## chalcopyrite LiInTe2 (space group I-42d)
an independent-particle absorption spectrum (r2SCAN, shifted to HSE06's gap) results
limiting solar efficiency of a film 50 nm thick: 8.2 %
calculated height of the onset of absorption above the band gap: 0.07 eV